Calculated properties

Crystal, Symmetry, Case, Functional, Result
Cd₅Tm₂Zn₂, No. 12, -, r²SCAN, mass density 9.23 g/cm^3; E_hull (compound itself excluded from the hull) 26 meV/atom; electronic DOS g(EF) 0.30 per eV per atom
CuEuS₃Sc, No. 63, -, r2SCAN+rVV10, mass density 5.15 g/cm^3; cohesion energy 5.21 eV/atom
IrP₄Pt₃Sr₄, No. 146, -, r²SCAN, mass density 7.99 g/cm^3; E_hull (compound itself excluded from the hull) 2 meV/atom; cohesion energy 4.97 eV/atom; electronic DOS g(EF) 0.64 per eV per atom
BrCaHO, No. 156, -, rev-vdW-DF2, mass density 3.29 g/cm^3
BaO₂₀V₈, No. 3, -, r2SCAN+U, mass density 3.16 g/cm^3; E_hull (compound itself excluded from the hull) 38 meV/atom
HfP2S2, P-3m1, -, r2SCAN+rVV10, mass density 4.67 g/cm^3; E_hull (compound itself excluded from the hull) 83 meV/atom; cohesion energy 4.99 eV/atom
N₃PTi, No. 12, -, r²SCAN, mass density 4.10 g/cm^3; E_hull (compound itself excluded from the hull) 35 meV/atom; cohesion energy 5.47 eV/atom
RhNbO4, C2/m, no spin, r²SCAN, mass density 6.40 g/cm^3; cohesion energy 5.90 eV/atom
GaGeRe, No. 107, -, r²SCAN, mass density 12.62 g/cm^3; cohesion energy 4.79 eV/atom
BrNbO₂, No. 62, -, r2SCAN+rVV10, mass density 4.92 g/cm^3; E_hull (compound itself excluded from the hull) -11 meV/atom; cohesion energy 5.86 eV/atom
MgPdPtCu, P4/nmm, -, r²SCAN, mass density 11.35 g/cm^3; E_hull (compound itself excluded from the hull) 12 meV/atom; cohesion energy 4.36 eV/atom; electronic DOS g(EF) 0.18 per eV per atom
orthorhombic CoLa₂O₄, -, -, r2SCAN+U, mass density 6.83 g/cm^3; E_hull (compound itself excluded from the hull) 11 meV/atom
Ba₂₅Sr₂₄Zn₂₆, No. 10, non-spin-polarized, r²SCAN, mass density 3.73 g/cm^3; cohesion energy 1.88 eV/atom; electronic DOS g(EF) 1.043 per eV per atom
K₂PtSe₂, No. 71, -, r2SCAN+rVV10, mass density 5.43 g/cm^3; cohesion energy 3.74 eV/atom
CoMnO₇P₂, No. 5, -, r²SCAN, mass density 3.93 g/cm^3; E_hull (compound itself excluded from the hull) -3 meV/atom; cohesion energy 5.31 eV/atom
YbZn₂, No. 74, -, r²SCAN, mass density 8.58 g/cm^3; E_hull (compound itself excluded from the hull) -43 meV/atom; cohesion energy 2.04 eV/atom; electronic DOS g(EF) 0.86 per eV per atom